DFT results

With r2SCAN, we obtain for TaPtCuO6 [P4_2nm] a cohesive energy Ec including the spin-orbit interaction of 5.28 eV atom⁻¹.